First-principles data

formula & symmetry & method & result \\
\hline
SnCrO4 & Cmmm & r2SCAN & Cr atomic magnetic moment μ(Cr) 1.85 μ_B \\
LaNiTeO6 & C2 & r2SCAN+U & Ni atomic magnetic moment μ(Ni) 0.99 μ_B \\